DFT results

cubic barium yttrium oxide (space group No. 227), at T = 300 K by r²SCAN => median free path (heat carriers) 61 nm, median speed (heat carriers) 2.6 km/s, median lifetime (heat carriers) 20 ps
film of Pm-3m NbO(110) on I4<sub>1</sub>/amd ZrSiO<sub>4</sub>(100) by r2SCAN+rVV10 => shortest distance across 2.10 Å, interface dipole -1.12 eV
Ba3Ga4Sn7 (space group C2/m) by r²SCAN => electrons per atom (filled shells, Ba 5p) 5.9, band centre from the Fermi level (filled shells, Ba 5p) -14.17 eV, electrons per atom (filled shells, Ga 4s) 1.4, band centre from the Fermi level (filled shells, Ga 4s) -6.17 eV, electrons per atom (filled shells, Ga 4p) 2.2, band centre from the Fermi level (filled shells, Ga 4p) -3.45 eV
hexagonal CoIr<sub>5</sub> (space group No. 189) by r²SCAN => plasma frequency 3.76 eV, rms Fermi velocity 3.02 ×10⁵ m/s, resistivity times mean free path 11.3 ×10⁻¹⁶ Ω m², lowest plasma frequency 3.41 eV, highest plasma frequency 3.93 eV, resistivity times mean free path along best axis 10.5 ×10⁻¹⁶ Ω m²
monoclinic CsHgAsS<sub>3</sub> (space group No. 14) by HSE06 => calculated least direct gap 2.86 eV, calculated band gap with spin-orbit coupling 2.86 eV, calculated least direct gap with spin-orbit coupling 2.86 eV
amorphous As<sub>14</sub>S<sub>12</sub>Si<sub>26</sub>Te<sub>48</sub> by r2SCAN+rVV10 (remark: a learned potential made the glass) => electronic dielectric constant 7.98, static dielectric constant 10.3
ScMoO4 (space group Pbcn), (110) surface, ending in O over Mo by r2SCAN+U => surface energy 1.01 J/m²
monoclinic Tl<sub>3</sub>CrF<sub>6</sub> (space group No. 14) by r2SCAN+U => nearest neighbours (Cr–F) 1.92 Å, nearest neighbours (Tl–F) 2.71 Å
Fm-3m TiN(100) on I-42m Cu2CdSnTe4(001) by r2SCAN+rVV10 (remark: this method failed a lab check: work of separation) => work of separation 0.927 J/m²
LaTiOSe2 (space group C2/m) by r²SCAN => volume 19.8 Å³ per atom
rhombohedral La<sub>2</sub>Cu<sub>2</sub>Zn<sub>15</sub> (space group No. 166) by r²SCAN => width of hyperbolic range 0.00 eV, mean interband ε2 from 800 to 2500 nm 52
Ag4SiO4 (space group P42/n), interstitial Ag by r2SCAN with HSE06 band edges => transition level above valence band (+1/0) 1.61 eV, transition level below conduction band (+1/0) 0.24 eV
TiFeCoSn (space group F-43m), double counting: fixed, bands: r2scan, kelvin: 600 by r2SCAN+DMFT at 600 K with a fixed double counting, paramagnetic => paramagnet's gap by DMFT 0.0 eV, paramagnet's largest lasting local moment along one axis by DMFT 0.90 μB, largest instantaneous local moment along one axis by DMFT 1.82 μB
monoclinic Mn<sub>2</sub>ReFeB<sub>4</sub> (space group No. 6) by BEEF-vdW => net magnetic moment 0.74 μB per atom
monoclinic Cs<sub>3</sub>LiF<sub>4</sub> (space group No. 12) by r²SCAN => rms displacement at 298 K (Cs, a) 0.146 Å, rms displacement at 298 K (Cs, b) 0.151 Å, rms displacement at 298 K (Cs, c) 0.157 Å, rms displacement at 298 K (Li, a) 0.136 Å, rms displacement at 298 K (Li, b) 0.135 Å, rms displacement at 298 K (Li, c) 0.164 Å
BaFe4InO7 (space group P21), (001) surface, ending in Fe over O, from the bulk band edges by r2SCAN+U => surface ionization energy 4.96 eV
InNiGe (space group F-43m) by r²SCAN => lattice constant a 5.928 Å, density 7.847 g/cm³, mean distance to the nearest neighbour 2.567 Å, shortest distance between two atoms 2.567 Å
orthorhombic CaTiN<sub>2</sub> (space group No. 59), (100) slab, CaTiN<sub>2</sub>-terminated, with CaTiN<sub>2</sub> beneath by r²SCAN => surface energy 1.33 J/m²
orthorhombic LaPdSn<sub>3</sub> (space group No. 65) by r²SCAN => plasma frequency 3.70 eV, rms Fermi velocity 7.08 ×10⁵ m/s, resistivity times mean free path 27.2 ×10⁻¹⁶ Ω m², lowest plasma frequency 2.00 eV, highest plasma frequency 4.36 eV, resistivity times mean free path along best axis 19.4 ×10⁻¹⁶ Ω m²
tetragonal InGa<sub>6</sub>P<sub>7</sub> (space group No. 119) by r²SCAN => lowest optical phonon at the zone centre (negative if imaginary) 56.35 cm⁻¹, mean lattice thermal conductivity at 300 K 48.89 W/(m K), lattice thermal conductivity across the c axis at 300 K 58.72 W/(m K), mean lattice thermal conductivity at 300 K with a single isotope of each element 51.72 W/(m K)
tetragonal RbKMgH<sub>4</sub> (space group No. 107) by PET-OMAD-S (machine-learned potential) => lowest optical phonon at the zone centre (negative if imaginary) 89.85 cm⁻¹
tetragonal Li<sub>2</sub>Sn<sub>5</sub> (space group No. 127) by r²SCAN => shear modulus 17.0 GPa, Young's modulus 45.5 GPa, Poisson ratio 0.34, density 6.14 g/cm³, hydrostatic bulk modulus 47.3 GPa, universal anisotropy index 4.6
rhombohedral ZrH<sub>2</sub>Se (space group No. 160) by r²SCAN => distance to the next valence band 1.48 eV
TiTe on top of 4H-SiC(000-1) by r2SCAN with HSE06 band edges (remark: this method failed its lab check) => electron barrier 0.78 eV, hole barrier 2.35 eV
tetragonal Rb<sub>5</sub>O<sub>2</sub>Cl (space group No. 140) by r2SCAN+rVV10 => energy above hull 13 meV/atom, cohesive energy 2.80 eV/atom, density 3.91 g/cm³
Fm-3m Pt(110) contact on P6<sub>3</sub>/mmc YSF(10-10) by r2SCAN+rVV10 with HSE06 band edges (remark: this method failed a lab check: a barrier's change between two metals on one substrate) => electron barrier 1.26 eV, hole barrier 2.28 eV
1L-SnS/1L-MoSSe by r2SCAN+rVV10 => binding energy 19.38 meV/Å², spacing 3.411 Å, interface dipole -0.06 eV
Y<sub>2</sub>MgSe<sub>4</sub> spinel, Br incorporated on the Se sublattice, Δμ at the growth limit of lowest defect ΔH<sub>f</sub> by r2SCAN+rVV10 with HSE06 band edges => formation energy with Fermi level at valence band top (charge +1) -1.61 eV, formation energy with Fermi level at valence band top (charge 0) 0.52 eV
trigonal GaAl<sub>7</sub>As<sub>8</sub> (space group No. 156) by r²SCAN => volume 22.9 Å³ per atom
α-NaFeO2-type SrHfN<sub>2</sub> (space group No. 166), hole carriers by r2SCAN + SOC (remark: The undoped crystal's own electrons and holes change the coefficient by 10 μV/K or more up to 10¹⁸ per cm³ at 600 K and up to 10¹⁹ at 900 K, and the second set's often at heavier doping and lower temperature too. Those values, of which some even have their sign reversed, hang on the gap, and on giving electrons and holes the same relaxation time. r2SCAN usually makes a gap too narrow. HSE06 gives these bands a gap of 1.13 eV) => highest power factor over relaxation time (with a coefficient of at least 100 microvolt per K, 300 K) 5.4 ×10¹⁰ W/(m K² s), highest power factor over relaxation time (with a coefficient of at least 100 microvolt per K, 600 K) 28 ×10¹⁰ W/(m K² s)
cubic Mo<sub>6</sub>PtGe (space group No. 200) by r²SCAN => electrons per atom (filled shells, Mo 4d) 5.2, band centre from the Fermi level (filled shells, Mo 4d) -2.80 eV, electrons per atom (filled shells, Pt 5d) 8.7, band centre from the Fermi level (filled shells, Pt 5d) -4.48 eV, electrons per atom (filled shells, Ge 4s) 1.2, band centre from the Fermi level (filled shells, Ge 4s) -10.08 eV
GdInI6 (space group C2) by r2SCAN+rVV10 => energy above hull 16 meV/atom, cohesive energy 3.04 eV/atom, density 5.20 g/cm³, formation energy with spin-orbit coupling -1.075 eV/atom